We ran r2SCAN+rVV10 and r2SCAN on BaAu2GeTe2S2 (C2) and found that its strongest infrared line is 358 cm-1, its strongest infrared line's intensity is 349 km/mol, its total infrared intensity is 1301 km/mol and its highest polar longitudinal frequency is 370 cm-1.
When CrK3O4 (Fmm2) is calculated with r2SCAN+U and HSE06, the strongest infrared line is 773 cm-1, the strongest infrared line's intensity is 977 km/mol, the total infrared intensity is 3563 km/mol and the highest polar longitudinal frequency is 866 cm-1.
When Ga2TeS4 (I4/m) is calculated with r2SCAN+rVV10 and r2SCAN, the strongest infrared line is 176 cm-1, the strongest infrared line's intensity is 1179 km/mol, the total infrared intensity is 3215 km/mol and the highest polar longitudinal frequency is 368 cm-1.
We ran r2SCAN meta-GGA on WMg2SrN4 (Pmn2_1) and found that its strongest infrared line is 757 cm-1, its strongest infrared line's intensity is 1975 km/mol, its total infrared intensity is 7724 km/mol and its highest polar longitudinal frequency is 935 cm-1.
We ran r2SCAN meta-GGA on hexagonal LaO3H3 (P6_3/m) and found that its strongest infrared line is 114 cm-1, its strongest infrared line's intensity is 1310 km/mol, its total infrared intensity is 2961 km/mol and its highest polar longitudinal frequency is 3799 cm-1.
When Sr2ZnO3 (C2/c) is calculated with r2SCAN meta-GGA, the strongest infrared line is 261 cm-1, the strongest infrared line's intensity is 379 km/mol, the total infrared intensity is 3337 km/mol and the highest polar longitudinal frequency is 668 cm-1.
We ran r2SCAN+rVV10 and r2SCAN on MgCd3Se4 (P-43m) and found that its strongest infrared line is 282 cm-1, its strongest infrared line's intensity is 608 km/mol, its total infrared intensity is 1480 km/mol and its highest polar longitudinal frequency is 299 cm-1.
When Cs2LiCoC6N6 (Fm-3m) is calculated with r2SCAN meta-GGA, the strongest infrared line is 320 cm-1, the strongest infrared line's intensity is 954 km/mol, the total infrared intensity is 2315 km/mol and the highest polar longitudinal frequency is 2193 cm-1.
When NiBa2F6 (I4/mmm) is calculated with r2SCAN+U and HSE06, the strongest infrared line is 210 cm-1, the strongest infrared line's intensity is 758 km/mol, the total infrared intensity is 2014 km/mol and the highest polar longitudinal frequency is 521 cm-1.
When rutile FeF2 (P4_2/mnm) is calculated with r2SCAN+U and HSE06, the strongest infrared line is 415 cm-1, the strongest infrared line's intensity is 356 km/mol, the total infrared intensity is 724 km/mol and the highest polar longitudinal frequency is 540 cm-1.
When gamma-GaSe (R3m) is calculated with r2SCAN+rVV10 and r2SCAN, the strongest infrared line is 213 cm-1, the strongest infrared line's intensity is 258 km/mol, the total infrared intensity is 282 km/mol and the highest polar longitudinal frequency is 309 cm-1.
We ran r2SCAN meta-GGA on Mg4P6ON12 (I-43m) and found that its strongest infrared line is 1031 cm-1, its strongest infrared line's intensity is 12535 km/mol, its total infrared intensity is 27080 km/mol and its highest polar longitudinal frequency is 1178 cm-1.
When IrMnBaO6 (P312) is calculated with r2SCAN+U and HSE06, the strongest infrared line is 462 cm-1, the strongest infrared line's intensity is 6425 km/mol, the total infrared intensity is 9470 km/mol and the highest polar longitudinal frequency is 699 cm-1.
When ThPr2S5 (Pnma) is calculated with r2SCAN meta-GGA, the strongest infrared line is 171 cm-1, the strongest infrared line's intensity is 1006 km/mol, the total infrared intensity is 4432 km/mol and the highest polar longitudinal frequency is 342 cm-1.
We ran r2SCAN meta-GGA on ZnBa2F6 (I4/mmm) and found that its strongest infrared line is 168 cm-1, its strongest infrared line's intensity is 772 km/mol, its total infrared intensity is 2045 km/mol and its highest polar longitudinal frequency is 502 cm-1.
When Ba3Zr2S7 (I4/mmm) is calculated with r2SCAN+rVV10 and r2SCAN, the strongest infrared line is 351 cm-1, the strongest infrared line's intensity is 4181 km/mol, the total infrared intensity is 12291 km/mol and the highest polar longitudinal frequency is 433 cm-1.